{"compound": "C₈H₈Br₂CdN₂S₂", "space_group": "P1̄, #2", "method": "r2SCAN+rVV10", "electron DOS effective mass [mₑ]": 4.3, "effective DOS N_c (T = 300 K) [cm^-3]": 2.2e+20, "E_CB2 − E_CB1 [eV]": 0.09, "hole effective mass m_p* [mₑ]": 6.3, "hole density-of-states effective mass [mₑ]": 6.9, "N_v at 300 K [cm^-3]": 4.6e+20}
{"compound": "C22H14N8O14", "space_group": "P-1", "method": "r2SCAN+rVV10", "electron DOS effective mass [mₑ]": 11, "effective DOS N_c (T = 300 K) [cm^-3]": 9.6e+20, "E_CB2 − E_CB1 [eV]": 0.01, "hole effective mass m_p* [mₑ]": 7.9, "hole density-of-states effective mass [mₑ]": 7.0, "N_v at 300 K [cm^-3]": 4.7e+20}
{"compound": "C₁₂H₁₂N₆O₂", "space_group": "P2₁/c, #14", "method": "r2SCAN+rVV10", "electron DOS effective mass [mₑ]": 3.1, "effective DOS N_c (T = 300 K) [cm^-3]": 1.4e+20, "E_CB2 − E_CB1 [eV]": 0.00, "hole effective mass m_p* [mₑ]": 8.5, "hole density-of-states effective mass [mₑ]": 10, "N_v at 300 K [cm^-3]": 8.1e+20}
{"compound": "ordered CaIn₀.₅Ga₀.₅F₄", "space_group": "P2/m, #10", "method": "r²SCAN", "electron DOS effective mass [mₑ]": 0.93, "effective DOS N_c (T = 300 K) [cm^-3]": 2.3e+19, "E_CB2 − E_CB1 [eV]": 1.84, "hole effective mass m_p* [mₑ]": 2.4, "hole density-of-states effective mass [mₑ]": 5.0, "N_v at 300 K [cm^-3]": 2.8e+20}
{"compound": "C₁₂H₁₃N₃O", "space_group": "P1̄, #2", "method": "r2SCAN+rVV10", "electron DOS effective mass [mₑ]": 12, "effective DOS N_c (T = 300 K) [cm^-3]": 1e+21, "E_CB2 − E_CB1 [eV]": 0.14, "hole effective mass m_p* [mₑ]": 9.2, "hole density-of-states effective mass [mₑ]": 10, "N_v at 300 K [cm^-3]": 8.1e+20}
{"compound": "Cu₂ZrTeS₂", "space_group": "C2/m, #12", "method": "r²SCAN", "electron DOS effective mass [mₑ]": 0.90, "effective DOS N_c (T = 300 K) [cm^-3]": 2.2e+19, "E_CB2 − E_CB1 [eV]": 0.44, "hole effective mass m_p* [mₑ]": 0.28, "hole density-of-states effective mass [mₑ]": 0.59, "N_v at 300 K [cm^-3]": 1.2e+19}
{"compound": "Cu₂CoF₆", "space_group": "Cc, #9", "method": "r2SCAN+U", "electron DOS effective mass [mₑ]": 5.4, "effective DOS N_c (T = 300 K) [cm^-3]": 3.1e+20, "energy of the next same-spin conduction band above the lowest conduction band [eV]": 0.08, "hole density-of-states effective mass [mₑ]": 26, "N_v at 300 K [cm^-3]": 3.3e+21, "E(VB) − E(VB−1) in the spin channel of the valence-band maximum [eV]": 0.05}
{"compound": "C₆H₁₇Cl₃GeO₂P₂", "space_group": "P1̄, #2", "method": "r2SCAN+rVV10", "electron DOS effective mass [mₑ]": 6.0, "effective DOS N_c (T = 300 K) [cm^-3]": 3.7e+20, "E_CB2 − E_CB1 [eV]": 0.25, "hole effective mass m_p* [mₑ]": 48, "hole density-of-states effective mass [mₑ]": 13, "N_v at 300 K [cm^-3]": 1.2e+21}
{"compound": "KHg(CN)2I", "space_group": "Cmcm", "method": "r2SCAN+rVV10", "electron DOS effective mass [mₑ]": 1.9, "effective DOS N_c (T = 300 K) [cm^-3]": 6.8e+19, "E_CB2 − E_CB1 [eV]": 0.63, "hole effective mass m_p* [mₑ]": 0.93, "hole density-of-states effective mass [mₑ]": 1.6, "N_v at 300 K [cm^-3]": 5e+19}
{"compound": "Fr2MgTe2", "space_group": "Ibam", "method": "r2SCAN+rVV10", "electron DOS effective mass [mₑ]": 0.22, "effective DOS N_c (T = 300 K) [cm^-3]": 2.6e+18, "E_CB2 − E_CB1 [eV]": 1.04, "hole effective mass m_p* [mₑ]": 1.4, "hole density-of-states effective mass [mₑ]": 1.3, "N_v at 300 K [cm^-3]": 3.7e+19}
{"compound": "Mg₂ZnSb₂", "space_group": "P3m1, #156", "method": "r²SCAN", "electron DOS effective mass [mₑ]": 0.64, "effective DOS N_c (T = 300 K) [cm^-3]": 1.3e+19, "E_CB2 − E_CB1 [eV]": 1.50, "hole effective mass m_p* [mₑ]": 0.70, "hole density-of-states effective mass [mₑ]": 1.9, "N_v at 300 K [cm^-3]": 6.5e+19}
{"compound": "CsNaPbF₆", "space_group": "P312, #149", "method": "r²SCAN", "electron DOS effective mass [mₑ]": 1.3, "effective DOS N_c (T = 300 K) [cm^-3]": 3.9e+19, "E_CB2 − E_CB1 [eV]": 4.35, "hole effective mass m_p* [mₑ]": 7.7, "hole density-of-states effective mass [mₑ]": 21, "N_v at 300 K [cm^-3]": 2.5e+21}